Simulation summary

Calculations on PtPdCaGe2 (Cmme) with GGA-PBEsol yield an electronic DOS in a window of about ±0.4 eV centered on the Fermi energy of 0.481 states/eV per atom.

With HSE03, we obtain for Cu3Al (I4/mmm) an electronic DOS in a window of about ±0.4 eV centered on the Fermi energy of 0.254 states/eV per atom.

Calculations on Pb replacing Ge (site 1 of 2) in Ge3Te4 (R-3m) (1 in 12) with vdW-DF3-opt1 yield an electronic DOS in a window of about ±0.4 eV centered on the Fermi energy of 0.568 states/eV per atom.

With HISS, we obtain for Se replacing Si in 1T-silicon ditelluride (25% Se) an electronic DOS in a window of about ±0.4 eV centered on the Fermi energy of 0.230 states/eV per atom.

Calculations on neutral antisite Pd on the Ag sublattice in Cu2AgPd3 (P-3m1) (54-atom cell) with vdW-DF3-opt2 yield an electronic DOS in a window of about ±0.4 eV centered on the Fermi energy of 0.600 states/eV per atom.

With GGA-PBEsol, we obtain for dicobalt germanide (Fm-3m) an electronic DOS in a window of about ±0.4 eV centered on the Fermi energy of 1.625 states/eV per atom and an ω_max(Γ) of the simulation cell of 321.9 1/cm.

With HSE06 hybrid DFT, we obtain for Zn replacing Mn in InMnV6 (Pm-3) (1 in 4) an electronic DOS in a window of about ±0.4 eV centered on the Fermi energy of 0.688 states/eV per atom.

Calculations on Rh replacing vanadium (12-fold site) in V5Se4 (I4/m) (1 in 15) with r2SCAN meta-GGA yield an electronic DOS in a window of about ±0.4 eV centered on the Fermi energy of 0.814 states/eV per atom.

Calculations on SnC7Si4 (P1) with GFN1-xTB (tight binding) yield an electronic DOS in a window of about ±0.4 eV centered on the Fermi energy of 0.208 states/eV per atom, a polycrystalline shear modulus in the Voigt-Reuss-Hill approximation of 32.74 GPa, a Young's modulus (Voigt–Reuss–Hill average) of 89.81 GPa, a Poisson's ratio from the Hill-averaged bulk and shear moduli of 0.372, a longitudinal wave speed cL in a polycrystal of 6.924 km/s and a transverse sound velocity vt of the polycrystalline aggregate of 3.128 km/s.

Calculations on I replacing Te in tin ditelluride (Pa-3) (1 in 16) with optPBE-vdW (remark: doubtful: the average over energy may be far from the value at the Fermi level itself, and can even change the other way) yield an electronic DOS in a window of about ±0.4 eV centered on the Fermi energy of 0.266 states/eV per atom.

Calculations on Ga4Ag4SeSTe6 (Pm) with GGA-PBEsol yield an electronic DOS in a window of about ±0.4 eV centered on the Fermi energy of 0.439 states/eV per atom.

Calculations on Co2Ta (Fd-3m) with MS-B86bl yield an electronic DOS in a window of about ±0.4 eV centered on the Fermi energy of 1.202 states/eV per atom, a spin polarization P close to the Fermi level of -19.51 % and a maximum site-projected spin moment of 0.420 μB.

With HSE06 hybrid DFT, we obtain for a neutral Mg-on-Sr antisite in SrMgAgAl2 (Imm2) (25-atom cell) an electronic DOS in a window of about ±0.4 eV centered on the Fermi energy of 0.396 states/eV per atom.

Calculations on Al2Cu3CoTi2 (Pm) with optB88-vdW yield an electronic DOS in a window of about ±0.4 eV centered on the Fermi energy of 0.711 states/eV per atom.

With GGA-PBEsol, we obtain for a neutral Bi vacancy in BiNiAu (F-43m) (24-atom cell) an electronic DOS in a window of about ±0.4 eV centered on the Fermi energy of 0.660 states/eV per atom.

Calculations on Pt replacing Ni in NiRh5Ta2 (Pbam) (1 in 4) with r2SCAN meta-GGA yield an electronic DOS in a window of about ±0.4 eV centered on the Fermi energy of 0.596 states/eV per atom.